First-principles data

| formula | space group | theory | result |
|---|---|---|---|
| L12 AlNi3 | - | r2SCAN | cell volume V 43.84 Å³; number of atoms in the cell 4 |
| CsBrF6 | R-3m | PET-OMat-S+D3(BJ) (machine-learned potential) | unit-cell volume (hexagonal axes) 460.7 Å³; number of formula units Z 3 |